formula; space group; case; method; remark; γ_surf [J/m²]
stannite copper manganese tin selenide; -; (103)-oriented surface, outermost layer a half layer of Mn, subsurface Se; r²SCAN; -; 0.6
Mo3Si4; I4/mmm; (112)-oriented surface; r²SCAN; -; 2.4
BaZrTeO6; P-31c; (0001) surface; r²SCAN; -; 0.7
silver(I) chloride; R3m; (11-20)-oriented surface, t_film = 8.4 Å; HSE; doubtful: it includes the strain energy of another functional's geometry; 0.2